{"formula": "BaSr2AlO", "sg": "P4/mmm", "xc": "HSE", "conventional cell volume (Z = 1) [Å³]": 146.6}
{"formula": "Sn2HfZrO6", "sg": "P4/mmm", "xc": "GGA-PBEsol", "conventional cell volume [Å³]": 139.1, "number of atoms in the cell": 10}
{"formula": "ScAlN2", "sg": "C2/m", "xc": "mBEEF", "conventional cell volume [Å³]": 159.0, "number of formula units Z": 4}
{"formula": "rock-salt HgO", "sg": "Fm-3m", "xc": "r²SCAN", "conventional cell volume (Z = 4) [Å³]": 115.9}
{"formula": "RhTeCl", "sg": "C2/m", "xc": "r2SCAN+rVV10", "conventional cell volume [Å³]": 286.4, "number of atoms in the cell": 12}
{"formula": "ordered Mg0.25Cd0.25Zn0.5Te", "sg": "Fmm2", "xc": "GGA-PBEsol", "conventional cell volume [Å³]": 978.8, "number of atoms in the cell": 32, "volume per atom [Å³]": 30.59}
{"formula": "MoPd3Si2", "sg": "P4/mmm", "xc": "r2SCAN-L", "conventional cell volume (Z = 1) [Å³]": 86.62, "volume per atom [Å³]": 14.44}
{"formula": "LiCa4As2Te", "sg": "I4/mcm", "xc": "GGA-PBE", "conventional cell volume (Z = 4) [Å³]": 886.4}
{"formula": "Ru2N", "sg": "I41/amd", "xc": "PBEsol+SOC", "conventional cell volume [Å³]": 132.8, "number of atoms in the cell": 12}
{"formula": "La2GeF2", "sg": "P-3m1", "xc": "r²SCAN", "conventional cell volume [Å³]": 112.3, "number of formula units Z": 1}
{"formula": "Cd3Nd", "sg": "Fm-3m", "xc": "r²SCAN", "remark": "not the ground state", "conventional cell volume [Å³]": 390.7, "number of atoms in the cell": 16, "volume per atom [Å³]": 24.42}
{"formula": "GeO2", "sg": "P63/mmc", "xc": "GGA-PBE", "conventional cell volume (Z = 4) [Å³]": 262.1}